1. PtP2S6 (space group C2), H interstitial (H_i), at the defect's most favorable μ limit: r²SCAN+rVV10 with HSE06 band edges formation energy with Fermi level in mid gap 0.80 eV
2. CsAgCl2 (space group Cmcm), V on Ag's site, in the growth that favours it most: r²SCAN+rVV10 with HSE06 band edges (remark: further charges may be stable) formation energy with Fermi level in mid gap 2.24 eV
3. chalcopyrite CdSnP2 (space group I-42d), P on Sn's site, in the growth that favours it most: r²SCAN+rVV10 with HSE06 band edges (remark: further charges may be stable) formation energy with Fermi level in mid gap 0.91 eV
4. BeSnAsP (space group I2_12_12_1), Al-for-Sn substitution (AlSn), at the defect's most favorable μ limit: r²SCAN with HSE06 band edges formation energy with Fermi level in mid gap 0.10 eV
5. RbDyO2 (space group R-3m), interstitial Dy, in the growth that favours it most: r²SCAN with HSE06 band edges (remark: further charges may be stable) formation energy with Fermi level in mid gap 4.63 eV
6. ordered Ba1.5Ca0.5Si (space group Ibam), N-for-Si substitution (NSi), at the defect's most favorable μ limit: r²SCAN with HSE06 band edges (remark: further charges may be stable) formation energy with Fermi level in mid gap 1.38 eV
7. BaSr2As2 (space group P-3m1), H interstitial (H_i), at the defect's most favorable μ limit: r²SCAN+rVV10 with HSE06 band edges formation energy with Fermi level in mid gap 1.22 eV
8. Li8Nb2O9 (space group P-1), Mg-for-Li substitution (MgLi), Wyckoff position 2i (0.29, 0.63, 0.05), at the chemical potential limit that most favours the defect: r²SCAN with HSE06 band edges (remark: further charges may be stable) formation energy with Fermi level in mid gap -1.21 eV